First-principles data

Crystal, Symmetry, Functional, Valence-band separation E_v1 − E_v2 [eV]
BiMgS2Cl, C2/m, r²SCAN, 0.12